{"compound": "MgCoGa", "space_group": "I4mm, #107", "method": "DFT-PBEsol", "cell volume [Å³]": 84.93, "number of formula units Z": 2}
{"compound": "Ba3Sr3PbSnO2", "space_group": "P-4m2, #115", "method": "DFT (LDA)", "unit cell volume [Å³]": 283.6, "number of formula units Z": 1}
{"compound": "PbGeS2", "space_group": "R3m", "method": "r2SCAN+rVV10", "unit cell volume (hexagonal axes) [Å³]": 275.5, "number of formula units Z": 3, "volume per atom [Å³]": 22.96}
{"compound": "AlIn2GaSe6", "space_group": "R3", "method": "DFT-PBEsol", "volume of the conventional unit cell (hexagonal axes) [Å³]": 690.4, "number of atoms in the cell": 30, "volume per atom [Å³]": 23.01}
{"compound": "Hf2Ru6C", "space_group": "Fm-3m, #225", "method": "DFT (r2SCAN)", "unit cell volume (36 atoms) [Å³]": 505.3}
{"compound": "Ta2TiNb3Pt2", "space_group": "C2, #5", "method": "MS2", "unit cell volume (16 atoms) [Å³]": 269.8}
{"compound": "CoPt3Ge2Si2", "space_group": "Pm, #6", "method": "MACE-MPA-0 (machine-learned potential)", "cell volume (Z = 1) [Å³]": 120.6}
{"compound": "Cd5Cu", "space_group": "Cmmm, #65", "method": "DFT-PBEsol", "unit cell volume (Z = 2) [Å³]": 227.8, "volume per atom [Å³]": 18.99}
{"compound": "CaMg2Pt2", "space_group": "I4/mmm", "method": "vdW-DF2", "cell volume [Å³]": 220.7, "number of formula units Z": 2}
{"compound": "CsZr3Te2", "space_group": "P4/nmm", "method": "rev-vdW-DF2", "volume of the unit cell (12 atoms) [Å³]": 446.8, "volume per atom [Å³]": 37.23}
{"compound": "CdInSbSe", "space_group": "R3m", "method": "DFT-PBEsol", "unit-cell volume (hexagonal axes, Z = 3) [Å³]": 375.0, "volume per atom [Å³]": 31.25}
{"compound": "WTeO6", "space_group": "R-3, #148", "method": "DFT (r2SCAN)", "remark": "doubtful: two programs disagree under PBEsol", "unit cell volume (hexagonal axes) [Å³]": 291.6, "number of atoms in the cell": 24, "volume per atom [Å³]": 12.15}